DFT results

Task: estimate the DFT-r2SCAN result for Rh6CuZn (C2/m).
Answer: ħω_p 4.31 eV, root-mean-square Fermi velocity 3.51 ×10⁵ m/s, ρ·λ 10.3 ×10⁻¹⁶ Ω m², smallest intraband plasma frequency 3.38 eV, largest intraband plasma frequency 4.76 eV and ρ × λ (best axis) 9.34 ×10⁻¹⁶ Ω m²

Task: estimate the DFT-r2SCAN result for UFeGa (P-62m).
Answer: ħω_p 3.08 eV, root-mean-square Fermi velocity 2.30 ×10⁵ m/s, ρ·λ 14.6 ×10⁻¹⁶ Ω m², smallest intraband plasma frequency 2.71 eV, largest intraband plasma frequency 3.71 eV and ρ × λ (best axis) 11.1 ×10⁻¹⁶ Ω m²